compound, space group, theory, result
La3Ag3Al2, P-62m, r2SCAN, unit cell volume 204.1 Å³; number of atoms in the cell 8
Ga2AlN2As, Cm, PET-OMAD-S (machine-learned potential), cell volume 168.4 Å³; number of formula units Z 2
Ti2NbH2, I4/mmm, r2SCAN, volume of the unit cell 112.4 Å³; number of formula units Z 2; volume per atom 11.24 Å³
Ti2PdC, R3m, r2SCAN, "unit cell volume (hexagonal axes, Z = 3) 157.6 Å³"
Ca8NiP, R3m, r2SCAN, "unit cell volume (hexagonal axes, Z = 6) 2165 Å³"
SrPd2As3P, Imm2, PBEsol, unit-cell volume 304.4 Å³; number of atoms in the cell 14
TiSiO4, C2/m, MACE-MPA-0 (machine-learned potential), unit cell volume 246.7 Å³; number of formula units Z 4; volume per atom 10.28 Å³
O3-NaRhO2, -, PET-OMat-S (machine-learned potential), "cell volume V (hexagonal axes, Z = 3) 133.5 Å³"
SnPbSi4CGe5, R3, PBEsol, "unit cell volume (hexagonal axes, Z = 3) 765.6 Å³"
ReRh2, Cmcm, PBEsol, unit cell volume 164.5 Å³; number of atoms in the cell 12
copper germanium selenide, Cc, SevenNet-0+D3(BJ) (machine-learned potential), unit-cell volume 510.7 Å³; number of atoms in the cell 24; volume per atom 21.28 Å³
Hf3WCo2Ge3, Amm2, r2SCAN, cell volume V 281.5 Å³; number of atoms in the cell 18
barium hexaboride, Pm-3m, PBEsol, unit cell volume 76.69 Å³; number of atoms in the cell 7; volume per atom 10.96 Å³
Li2BaSnO4, I-42m, PBEsol, cell volume (Z = 2) 220.7 Å³
tetragonal scheelite bismuth orthovanadate, -, PBEsol, unit cell volume 301.8 Å³; number of formula units Z 4
Zr4NbPd3, P4/mmm, r2SCAN, cell volume 151.6 Å³; number of atoms in the cell 8
rhombohedral Sb, R-3m, BEEF-vdW, volume of the unit cell (hexagonal axes) 205.5 Å³; number of atoms in the cell 6
GST-225, Cm, r2SCAN, unit cell volume (18 atoms) 572.7 Å³
YSc4O6, Cmcm, r2SCAN, conventional cell volume 505.1 Å³; number of formula units Z 4
Li8Bi2O7, Cm, PBEsol, unit-cell volume 405.3 Å³; number of atoms in the cell 34; volume per atom 11.92 Å³
SrNiCuGe2, I-4m2, r2SCAN, unit cell volume 180.4 Å³; number of atoms in the cell 10; volume per atom 18.04 Å³
CoIrCuAl, I-4m2, PBEsol, volume of the conventional unit cell 99.03 Å³; number of formula units Z 2
Ag2Zn9Ga, P4/mmm, r2SCAN, unit cell volume (12 atoms) 179.3 Å³
C3Si7, Imm2, PBEsol, volume of the conventional unit cell 269.4 Å³; number of atoms in the cell 20